Computed values

Y2Fe3RuAs2P2 (space group C2); HISS+SOC; unit cell volume: 292.4 Å³; number of atoms in the cell: 20; volume per atom: 14.62 Å³